{"compound": "rhombohedral TlCu(BF4)2", "space_group": "#148", "method": "r2SCAN", "formation energy relative to the convex hull [meV/atom]": 51, "energy of cohesion [eV per atom]": 4.72, "theoretical density [g/cm³]": 4.53, "DFT+SOC formation energy [eV per atom]": -2.585}
{"compound": "orthorhombic Cu2SiO3", "space_group": "#44", "method": "r2SCAN", "formation energy relative to the convex hull [meV/atom]": 231, "energy of cohesion [eV per atom]": 5.03, "theoretical density [g/cm³]": 5.08}
{"compound": "MgZn2Mn3O8", "space_group": "P1", "method": "r2SCAN+U", "formation energy relative to the convex hull [meV/atom]": 98, "theoretical density [g/cm³]": 5.11}
{"compound": "orthorhombic CaCuO2", "space_group": "#63", "method": "r2SCAN+U", "formation energy relative to the convex hull [meV/atom]": 18, "theoretical density [g/cm³]": 4.51}